Computed values

[DFT-HSE06] Ga2Lu2P2SbAs (P2, #3): unit cell volume = 187.5 Å³, number of formula units Z = 1
[DFT-HSE06] cubic perovskite lanthanum gallate: unit cell volume = 58.05 Å³, number of formula units Z = 1
[DFT-r2SCAN] LaCo8BeSi4 (I4/mcm): unit cell volume (Z = 4) = 677.0 Å³
[r²SCAN+U] U2Lu3O10 (C2/m, #12): unit cell volume (Z = 2) = 365.4 Å³
[HSE06+D3] BiAl2In3Sb4 (R3m, #160): unit cell volume (hexagonal axes, Z = 3) = 952.2 Å³, volume per atom = 31.74 Å³
[AM05] β-Pt3Nb: unit cell volume (Z = 4) = 244.5 Å³, volume per atom = 15.28 Å³
[r²SCAN+D3] B11 ZrAg (P4/nmm): unit cell volume (Z = 2) = 78.52 Å³
[DFT-PBEsol] AlTaP2Cl2 (P2/m): unit cell volume = 109.8 Å³, number of formula units Z = 1
[DFT-r2SCAN] Hf3Sr4GeO12 (P-1, #2): unit cell volume (Z = 1) = 259.6 Å³
[r²SCAN+D3(BJ)] wurtzite indium phosphide: unit cell volume = 101.3 Å³, number of atoms in the cell = 4
[DFT-r2SCAN] Mg3Cs3Br5Cl4 (P-1, #2): unit cell volume (15 atoms) = 452.7 Å³
[r²SCAN+rVV10] TaHg3ClF5 (Cm, #8): unit cell volume = 370.8 Å³, number of atoms in the cell = 20
[r²SCAN+rVV10] Pt4Br5F11 (P1, #1): unit cell volume = 345.8 Å³, number of formula units Z = 1
[PET-OMAD-S (machine-learned potential)] Ag2Cu3Ni (P-3m1, #164): unit cell volume (Z = 1) = 78.54 Å³, volume per atom = 13.09 Å³
[GFN1-xTB (tight binding)] ε-dititanium nitride: unit cell volume (6 atoms) = 73.88 Å³
[DFT-r2SCAN] NiPd3Cu2 (P4/mmm): unit cell volume (6 atoms) = 78.84 Å³, volume per atom = 13.14 Å³
[DFT-PBE] AlInSc2N4 (P4/mmm, #123): unit cell volume = 90.17 Å³, number of atoms in the cell = 8
[DFT-PBEsol] ZrTa2N2 (P63/mmc): unit cell volume (10 atoms) = 126.0 Å³
[DFT-r2SCAN] InAl4BP6 (Cm): unit cell volume (24 atoms) = 474.3 Å³, volume per atom = 19.76 Å³
[DFT-r2SCAN] Fe2(SeO3)3 (ferric selenite) (P63/m, #176): unit cell volume = 400.4 Å³, number of atoms in the cell = 28, volume per atom = 14.30 Å³
[DFT-r2SCAN] Bi2Sr3BaO (I4mm, #107): unit cell volume (14 atoms) = 465.2 Å³
[DFT (LDA)] NbHfCN (R3m, #160): unit cell volume (hexagonal axes, 12 atoms) = 132.9 Å³
[DFT-HSE06] SnP2S6 (R3, #146): unit cell volume (hexagonal axes) = 708.2 Å³, number of atoms in the cell = 27
[DFT-PBEsol] CuRhMg2O6 (R3, #146): unit cell volume (hexagonal axes, Z = 3) = 298.3 Å³